Computed values

Crystal	Symmetry	Theory	Energy above hull (E_hull) [meV per atom]	Atomisation energy per atom [eV/atom]	Density [g/cm^3]
AgCeCsS3	Cmcm	r²SCAN+rVV10	0.0	4.47	4.81
GdLaO4Rb2	P-3m1	r2SCAN meta-GGA	18	5.43	5.89